Calculated properties

r²SCAN+rVV10 run on Tl2Ca(SeO3)2 in C2/m finished: effective mass of electrons = 0.75 m₀